| Compound | Space group | System | Method | CIELAB b* | CIE 1976 a,b chroma | Solar absorptance α$_{s}$ (flat surface) [%] | T$_{vis}$ (daylight, 10 nm thick film) [%] | Hyperbolic bandwidth [eV] | 633 nm reflectivity contrast between light polarizations [points] |
|---|---|---|---|---|---|---|---|---|---|
| hexagonal LaPd$_{5}$ | P6/mmm, hexagonal | wavelength: 633, thickness: 10 | DFT (PBEsol) | 1 | 1 | 38 | 20 | 0.00 | 9 |